Calculated properties

Q: What does RPA@r2SCAN give for MnN2O2 in P-3m1, trigonal?
A: The formation energy is -1.03 eV per atom.

Q: What does r2SCAN+rVV10 give for Hg2SO4 in P2/c?
A: The energy above hull is 0.0 meV/atom, the cohesive energy is 3.36 eV/atom, the density is 7.20 g/cm³ and the formation energy with spin-orbit coupling is -1.070 eV/atom.
Experiment gives it a formation enthalpy of -741.99 kJ/mol (298 K).